DFT results

We ran r2SCAN on Ag2 Ga3 La2 (space group C2/m) and found that its unscreened Drude plasma energy is 3.42 eV, its lowest principal unscreened plasma frequency is 3.04 eV, its energy of the lowest-lying plasmon is 12.31 eV, its plasmonic quality factor −ε_1/ε_2 at 633 nm is 0.06, its solar absorptance α_s (opaque) is 40 % and its luminous transmittance of a 10 nm thick film is 21 %.
When Zn2TeS (space group P-4m2) is calculated with r2SCAN + SOC, the intrinsic thermopower at 600 K with a scattering rate proportional to the density of states is -902 μV K⁻¹ and the intrinsic thermopower at 900 K with a scattering rate proportional to the density of states is -653 μV K⁻¹.
When Al1 Ca2 Ga3 (space group Cm) is calculated with r2SCAN, the elastic tensor component C46 is 3.0 GPa.
When ThNF (space group R-3m) is calculated with PBEsol, the E_f is -2.89 eV atom⁻¹.
When Br1 H4 I1 Li2 O2 (space group Pmm2) (uniaxial strain ∥ [001]: -1%) is calculated with r2SCAN, the softest optical mode frequency at q = 0 (negative if unstable) is 32.92 cm-1, the average high-frequency dielectric constant is 2.986 and the direction-averaged n(0) is 1.728.
When Ge1 Ir1 V2 (space group P2_1/m) is calculated with r2SCAN, the E_f is -0.42 eV atom⁻¹.
We ran r2SCAN+rVV10 on Cs4 Hg1 P2 S8 (space group P-1) and found that its m_e* is 1.70 m_0.
When Pb3 S1 Te3 Zn1 (space group R3m) is calculated with PBEsol, the softest optical mode frequency at q = 0 (negative if unstable) is 35.14 cm-1.